Computed values

| Crystal | Symmetry | Method | Result |
|---|---|---|---|
| Rh2Be3 | I4/mmm | r²SCAN | unit cell volume (10 atoms) 101.1 Å³; volume per atom 10.11 Å³ |
| PbSiO4 | Cmmm | PBEsol | unit cell volume 129.6 Å³; number of atoms in the cell 12; volume per atom 10.80 Å³ |
| ReWMo2O12 | I4mm | PBEsol | unit cell volume 438.8 Å³; number of atoms in the cell 32 |
| IrAl3Mo12 | #202 | SevenNet-0 (machine-learned potential) | unit cell volume (64 atoms) 993.8 Å³ |
| SnInAg | #107 | PBEsol | unit cell volume 133.7 Å³; number of atoms in the cell 6; volume per atom 22.28 Å³ |
| AuV5 | #65 | SevenNet-l3i5 (machine-learned potential) | unit cell volume 170.5 Å³; number of atoms in the cell 12 |
| Rh3Al | P63/mmc | SevenNet-l3i5 (machine-learned potential) | unit cell volume (Z = 2) 113.2 Å³ |
| Pt3Sb2 | Ibam | r²SCAN | unit cell volume 386.2 Å³; number of atoms in the cell 20 |
| CuCo3WTa | #160 | r²SCAN | unit cell volume (hexagonal axes) 230.2 Å³; number of formula units Z 3 |
| SiGe5N8 | #82 | PBE | unit cell volume 315.7 Å³; number of formula units Z 2 |
| Sc2SiSe | #63 | PBEsol | unit cell volume 297.8 Å³; number of formula units Z 4 |
| GaAl4As2Sb3 | #8 | PET-MAD-S 1.6 (machine-learned potential) | unit cell volume (20 atoms) 533.3 Å³ |
| FePS | #14 | r²SCAN | unit cell volume (12 atoms) 158.3 Å³; volume per atom 13.19 Å³ |
| TaN | P63/mmc | PET-OMat-S (machine-learned potential) | unit cell volume (Z = 2) 43.66 Å³ |
| Si2Sn | #129 | LDA | unit cell volume 138.6 Å³; number of formula units Z 2; volume per atom 23.10 Å³ |
| C7H4O2ClF | #2 | r²SCAN+rVV10 | unit cell volume (Z = 2) 315.6 Å³ |
| Fe2Na4Rb2O5 | #136 | PBE+U | unit cell volume 454.7 Å³; number of formula units Z 2; volume per atom 17.49 Å³ |
| B19 WIr | Pmma | r²SCAN | unit cell volume (Z = 2) 59.48 Å³; volume per atom 14.87 Å³ |
| NaCuPdH4 | I-4m2 | PBE | unit cell volume (14 atoms) 144.7 Å³ |
| molybdenum tetrasulfide | #6 | r²SCAN+rVV10 | unit cell volume (20 atoms) 469.4 Å³ |
| AlZn2Sc3 | #65 | r²SCAN | unit cell volume (Z = 2) 225.0 Å³; volume per atom 18.75 Å³ |
| SnSTe | #26 | LDA | unit cell volume (Z = 4) 307.1 Å³ |
| CaSrK5P3 | #119 | PBE | unit cell volume 663.8 Å³; number of atoms in the cell 20 |
| ZnSrBaAs2 | #36 | PET-OMat-S (machine-learned potential) | unit cell volume (Z = 4) 592.4 Å³ |